Rb2CaP4O12 [I-4, tetragonal]; r²SCAN; theoretical minimum direct band gap 6.61 eV
Zn2TeSe [R3m]; HSE06+D3; theoretical minimum direct band gap 1.58 eV; theoretical band gap with SOC 1.29 eV; crystal density 5.64 g/cm^3; energy above the convex hull of competing phases 30 meV atom⁻¹; vs experiment: ZnSe0.5Te0.5 (alloy, F-43m): band gap = 2.12 eV, band gap = 2.3 eV
ordered Ba0.25Sr0.75Cl2 [I4/mmm, tetragonal]; r2SCAN+rVV10; theoretical minimum direct band gap 5.71 eV
Co(IO3)2·4H2O [P2_1/c, monoclinic]; HSE06; theoretical minimum direct band gap 4.29 eV; theoretical band gap with SOC 4.19 eV
defect chalcopyrite CdGa2Te4; HSE06; theoretical minimum direct band gap 2.02 eV; theoretical band gap with SOC 1.71 eV
AuTeI [P2_1/c, monoclinic], at the r2SCAN+rVV10 geometry; PBE0; theoretical minimum direct band gap 2.05 eV; vs experiment: optical gap = 0.9 eV (approximate value, spectral reflectance)
Li5NbO5 [C2/m, monoclinic]; HSE06; theoretical minimum direct band gap 4.77 eV
Ca2Cu3O5 [Immm, orthorhombic]; HSE06; theoretical minimum direct band gap 3.06 eV
Be2PbSiAs4 [I-4]; HSE06; theoretical minimum direct band gap 1.03 eV
KPt2Se3 [R-3m]; HSE06; theoretical minimum direct band gap 1.56 eV; theoretical band gap with SOC 1.44 eV; theoretical spin-orbit-corrected direct band-gap energy 1.44 eV
SrCa3Hf4O12 [Pm, monoclinic]; HSE06; theoretical minimum direct band gap 6.07 eV; theoretical band gap with SOC 5.99 eV; theoretical spin-orbit-corrected direct band-gap energy 5.99 eV
La2ZrS5 [Pnma], on the r2SCAN structure; mTASK; theoretical minimum direct band gap 2.23 eV